DFT results

Crystal & Space group & Theory & Remark & Result \\
\hline
L12 AlPt3 & - & r2SCAN & - & cell volume 58.83 Å³; number of formula units Z 1 \\
MgNbZn2 & Fm-3m & BEEF-vdW & - & cell volume 268.5 Å³; number of atoms in the cell 16 \\
zirconium silver germanide Zr2Ag3Ge & Pmm2 & WC & - & cell volume (6 atoms) 108.2 Å³; volume per atom 18.03 Å³ \\
Li8Se3SO16 & P2 & HSE06 & - & cell volume 332.6 Å³; number of formula units Z 1; volume per atom 11.88 Å³ \\
B2 PdAl & Pm-3m & PBEsol & - & cell volume 28.21 Å³; number of formula units Z 1 \\
zinc-blende GaP & F-43m & LDA & - & cell volume 157.1 Å³; number of formula units Z 4 \\
InGaAsSb & P4/mmm & HSE12 & - & cell volume (4 atoms) 93.09 Å³; volume per atom 23.27 Å³ \\
cadmium zinc sulfide CdZn4S5 & R3m & Stillinger-Weber (force field) & - & cell volume (hexagonal axes, 30 atoms) 621.7 Å³ \\
Ag2SiS3 & Cmc21 & HSE06 & - & cell volume 520.1 Å³; number of atoms in the cell 24; volume per atom 21.67 Å³ \\
Sn9Ge3Si8 & C2 & PET-OMat-S (machine-learned potential) & - & cell volume 1105 Å³; number of formula units Z 2 \\
Tb(OH)2Br & P21/m & r2SCAN+rVV10 & - & cell volume 149.5 Å³; number of formula units Z 2 \\
FeOBr & P2/c & BEEF-vdW & - & cell volume (6 atoms) 116.3 Å³ \\
lithium gold fluoride LiAuF4 & C2/m & r2SCAN & - & cell volume (12 atoms) 155.5 Å³; volume per atom 12.96 Å³ \\
MnP-type IrSi & Pnma & PBEsol & - & cell volume 112.2 Å³; number of formula units Z 4 \\
intermetallic RuCo6Ni2 & Immm & PBEsol & doubtful: two programs disagree under PBEsol & cell volume 193.8 Å³; number of atoms in the cell 18; volume per atom 10.77 Å³ \\
rock-salt VC & Fm-3m & PBE & - & cell volume 72.45 Å³; number of atoms in the cell 8 \\